{"compound": "Fe4Pt5Zn", "space_group": "P4/mmm", "method": "r2SCAN", "E_hull [meV atom⁻¹]": 4, "E_coh [eV atom⁻¹]": 5.25, "D(EF) [per eV per atom]": 0.54, "unrenormalised electronic heat capacity coefficient [mJ/(mol K²)]": 12.8, "mass per unit volume [g/cc]": 15.05, "ΔHf (incl. SOC) [eV atom⁻¹]": -0.377}
{"compound": "Sc3Zn2In3", "space_group": "P-62m", "method": "r2SCAN", "E_hull [meV atom⁻¹]": 44, "E_coh [eV atom⁻¹]": 3.23, "D(EF) [per eV per atom]": 0.59, "unrenormalised electronic heat capacity coefficient [mJ/(mol K²)]": 11.12, "mass per unit volume [g/cc]": 6.17}
{"compound": "Y5Ga2Sb", "space_group": "I4/mcm", "method": "r2SCAN", "E_hull [meV atom⁻¹]": 11, "E_coh [eV atom⁻¹]": 4.38, "D(EF) [per eV per atom]": 0.74, "unrenormalised electronic heat capacity coefficient [mJ/(mol K²)]": 13.92, "mass per unit volume [g/cc]": 5.53, "ΔHf (incl. SOC) [eV atom⁻¹]": -0.773}
{"compound": "Sr6Ge5N2", "space_group": "Pmmn", "method": "r2SCAN", "E_hull [meV atom⁻¹]": 0.0, "E_coh [eV atom⁻¹]": 3.83, "D(EF) [per eV per atom]": 0.11, "unrenormalised electronic heat capacity coefficient [mJ/(mol K²)]": 3.5, "mass per unit volume [g/cc]": 4.62}
{"compound": "TiIrPtAl", "space_group": "I-4m2", "method": "r2SCAN", "E_hull [meV atom⁻¹]": 8, "E_coh [eV atom⁻¹]": 6.33, "D(EF) [per eV per atom]": 0.13, "unrenormalised electronic heat capacity coefficient [mJ/(mol K²)]": 1.24, "mass per unit volume [g/cc]": 13.19, "ΔHf (incl. SOC) [eV atom⁻¹]": -1.043}
{"compound": "Ca2B5", "space_group": "C2/c", "method": "r2SCAN", "E_hull [meV atom⁻¹]": 13, "E_coh [eV atom⁻¹]": 5.42, "D(EF) [per eV per atom]": 0.29, "unrenormalised electronic heat capacity coefficient [mJ/(mol K²)]": 4.69, "mass per unit volume [g/cc]": 2.42}
{"compound": "Sr3CaIr2O9", "space_group": "P21/c", "method": "r2SCAN", "E_hull [meV atom⁻¹]": 6, "E_coh [eV atom⁻¹]": 5.34, "D(EF) [per eV per atom]": 0.18, "unrenormalised electronic heat capacity coefficient [mJ/(mol K²)]": 6.6, "mass per unit volume [g/cc]": 6.98, "ΔHf (incl. SOC) [eV atom⁻¹]": -2.203}
{"compound": "Ti4V2C3S3", "space_group": "C2/c", "method": "r2SCAN", "E_hull [meV atom⁻¹]": 36, "E_coh [eV atom⁻¹]": 6.22, "D(EF) [per eV per atom]": 0.40, "unrenormalised electronic heat capacity coefficient [mJ/(mol K²)]": 11.2, "mass per unit volume [g/cc]": 4.88}
{"compound": "CrSiPO", "space_group": "P4/nmm", "method": "r2SCAN", "E_hull [meV atom⁻¹]": 685, "E_coh [eV atom⁻¹]": 4.33, "D(EF) [per eV per atom]": 0.17, "unrenormalised electronic heat capacity coefficient [mJ/(mol K²)]": 1.60, "mass per unit volume [g/cc]": 3.24}
{"compound": "MgAg6Zn2", "space_group": "C2/c", "method": "r2SCAN", "E_hull [meV atom⁻¹]": 37, "E_coh [eV atom⁻¹]": 2.47, "D(EF) [per eV per atom]": 0.26, "unrenormalised electronic heat capacity coefficient [mJ/(mol K²)]": 5.49, "mass per unit volume [g/cc]": 8.83}
{"compound": "CaAg3In2", "space_group": "P63/mmc", "method": "r2SCAN", "E_hull [meV atom⁻¹]": 49, "E_coh [eV atom⁻¹]": 2.83, "D(EF) [per eV per atom]": 0.43, "unrenormalised electronic heat capacity coefficient [mJ/(mol K²)]": 6.00, "mass per unit volume [g/cc]": 7.56}
{"compound": "Y2Cr4Al3C3", "space_group": "C2/c", "method": "r2SCAN", "E_hull [meV atom⁻¹]": 0.0, "E_coh [eV atom⁻¹]": 5.00, "D(EF) [per eV per atom]": 0.40, "unrenormalised electronic heat capacity coefficient [mJ/(mol K²)]": 11.3, "mass per unit volume [g/cc]": 5.04}